First-principles data

With r²SCAN, we obtain for intermetallic Y4CoBi (#14) an average Bader charge of Y of 1.21 e, an average Bader charge of Co of -2.78 e and an average Bader charge of Bi of -2.07 e.
Calculations on strontium palladium titanium oxide (Sr4PdTi3O12) (#2) with r2SCAN+SOC (remark: The undoped crystal's own electrons and holes change the coefficient by 10 μV/K or more up to 10¹⁹ per cm³ at 900 K, and the second set's often at heavier doping and lower temperature too. Those values hang on the gap, and on giving electrons and holes the same relaxation time. r2SCAN usually makes a gap too narrow) yield a S_undoped(600 K) of -775 μV K⁻¹ and a S_undoped(900 K) of -526 μV K⁻¹.